DFT results

Crystal	Symmetry	System	Functional	Remark	Result	experiment
Ni2CuAuSn8	P4/mmm	1 + 1 superlattice	r2SCAN	-	density 8.399 g/cm³; mean distance to the nearest neighbour 2.743 Å; lattice constant a 4.502 Å; lattice constant c 12.95 Å; mean distance from Au to its 8 nearest neighbours 2.873 Å; mean distance from Cu to its 8 nearest neighbours 2.763 Å	-
Ce₃Al	P6₃/mmc	-	r2SCAN	-	density 7.03 g/cm³	density 6.342 g/cm³ (hexagonal, X-ray density)
TiAu2	I4/mmm	no spin	r2SCAN	-	density 14.55 g/cm³; cohesive energy 4.31 eV/atom; states at Fermi level 0.708 per eV per atom	-
Sc₂SbTe₅	P2/m	-	r²SCAN+rVV10	-	density 5.47 g/cm³; energy above competing phases 78 meV/atom; cohesive energy 3.83 eV/atom	-
eta-Ti₄Ni₂O	-	-	r2SCAN	-	density 6.01 g/cm³; energy above competing phases -66 meV/atom; cohesive energy 5.56 eV/atom; states at Fermi level 0.64 per eV per atom	-
Zr4GaC3	P63/mmc	-	r2SCAN	-	density 6.48 g/cm³; energy above competing phases -3 meV/atom; cohesive energy 6.99 eV/atom; states at Fermi level 0.18 per eV per atom	-
Sr₂Rh	I4/mcm	-	r2SCAN	-	density 4.97 g/cm³; energy above competing phases 69 meV/atom; cohesive energy 3.15 eV/atom; states at Fermi level 0.63 per eV per atom	-
VMo₃S₇Te	P3m1	-	r²SCAN+D3(BJ)	-	density 5.162 g/cm³; mean distance to the nearest neighbour 2.418 Å; lattice constant a 3.215 Å; lattice constant c 24.84 Å; mean distance from the V site to its 6 nearest neighbours 2.364 Å	-
In₄PAsSb₂	Ama2	-	r2SCAN	-	density 5.410 g/cm³; mean distance to the nearest neighbour 2.657 Å; lattice constant a 8.885 Å; lattice constant b 8.903 Å; lattice constant c 12.55 Å	-
SrSm₃Mn₄O₁₂	Pm	-	r2SCAN	-	density 6.94 g/cm³; energy above competing phases -9 meV/atom; states at Fermi level 0.10 per eV per atom	-
SbTeI	P3m1	-	r²SCAN+rVV10	-	density 5.72 g/cm³; energy above competing phases -27 meV/atom; cohesive energy 2.51 eV/atom	SbTeI (orthorhombic): density 5.96 g/cm³ (X-ray density)
PrZnSn	P6₃/mmc	-	r2SCAN	-	density 7.12 g/cm³; energy above competing phases -84 meV/atom; states at Fermi level 0.19 per eV per atom	-
CoNi3Ga	R-3m	-	r2SCAN	-	density 9.12 g/cm³; energy above competing phases 131 meV/atom; cohesive energy 4.40 eV/atom; states at Fermi level 0.77 per eV per atom	-
CaAu₆Ga₄	P6̄	-	r2SCAN	elastically unstable	density 11.3 g/cm³	-
Cu₂AgAl₃O₆	C2/m	-	r2SCAN	-	density 5.558 g/cm³; mean distance to the nearest neighbour 1.899 Å; lattice constant a 4.947 Å; lattice constant b 8.554 Å; lattice constant c 6.039 Å; β of the conventional cell 105.6 °	-
VWB₂	I4₁md	-	r2SCAN	-	density 11.03 g/cm³; energy above competing phases -14 meV/atom; cohesive energy 6.95 eV/atom; states at Fermi level 0.41 per eV per atom	-
Nb4MnGaSi2	I4/mcm	-	r2SCAN	-	density 7.36 g/cm³; energy above competing phases 78 meV/atom; cohesive energy 5.67 eV/atom; states at Fermi level 0.50 per eV per atom	-
Ta₂W₃V₄	P3̄m1	-	r2SCAN	-	density 13.64 g/cm³; mean distance to the nearest neighbour 2.674 Å; lattice constant a 4.404 Å; lattice constant c 8.099 Å; mean distance from the V site to its 8 nearest neighbours 2.692 Å	-
amorphous Ta50Ti29Al21 oxide	-	-	r²SCAN+rVV10	a learned potential made the glass	density 5.93 g/cm³	-
langasite-type Pb₃Mn₃(TeO₆)(PO₄)₂	-	-	r²SCAN+U	-	density 5.91 g/cm³	Pb3Mn3(TeO6)(PO4)2 (trigonal): density 6.029 g/cm³ (X-ray density)
TaTi3C2	P-3m1	-	r2SCAN	-	density 7.271 g/cm³; mean distance to the nearest neighbour 2.131 Å; lattice constant a 6.127 Å; lattice constant c 4.897 Å; mean distance from Ti to its 3 nearest neighbours 2.132 Å; mean distance from Ta to its 3 nearest neighbours 2.149 Å	-
Ba₂Cr₂Ti₄O₁₃	C2/m	-	r²SCAN+U	-	density 4.89 g/cm³; energy above competing phases 1 meV/atom	-
KV2Te3	P21/m	-	r²SCAN+rVV10	-	density 5.00 g/cm³; energy above competing phases 49 meV/atom; cohesive energy 3.76 eV/atom	-
ZnGa2GeN4	Pmn21	-	r2SCAN	-	density 6.10 g/cm³; energy above competing phases -1 meV/atom; cohesive energy 4.27 eV/atom	-